DFT results

Within DFT-HSE06, the Ca_{W} defect in WRh3 (P6_3/mmc, no. 194) (substitution level 1/6) is found to have a density of states within about 0.4 eV of the Fermi level of 0.529 states/eV per atom.
The neutral Ga_{Mg} defect in Mg3Ru2Ga3 (P-62m, no. 189) (24 atoms/cell) was studied in MVS, where its density of states within about 0.4 eV of the Fermi level equals 0.456 states/eV per atom.
Within DFT-r2SCAN, a neutral H interstitial in Ti2IrGe2 (P4/mnc) (40-atom cell) is found to have a density of states within about 0.4 eV of the Fermi level of 0.635 states/eV per atom.
Ta3W2Mo (Cmmm, no. 65) (ε_biax = -1% in the (100) plane) was studied in DFT-r2SCAN, where its density of states within about 0.4 eV of the Fermi level equals 0.725 states/eV per atom and its mean in-plane stress, positive in tension equals -3.310 GPa.
Within r2SCAN+SOC, ScTiZr6Cu4 (I4mm) (+2.4% biaxial strain in the (001) plane, other dimensions held) is found to have a density of states within about 0.4 eV of the Fermi level of 0.759 states/eV per atom.
Within r2SCAN+D3(BJ)-ATM+SOC, a neutral V interstitial in Hf3Zr3VBi2 (P31m) (27-atom cell) (remark: doubtful: the average over energy may be far from the value at the Fermi level itself, and can even change the other way) is found to have a density of states within about 0.4 eV of the Fermi level of 0.788 states/eV per atom.
Within rev-vdW-DF2, Hf3Ru2Ga (P4/mmm, no. 123) is found to have a density of states within about 0.4 eV of the Fermi level of 0.625 states/eV per atom.
Within DFT-HSE06, Ag3Te2 (P2, no. 3) is found to have a density of states within about 0.4 eV of the Fermi level of 0.415 states/eV per atom.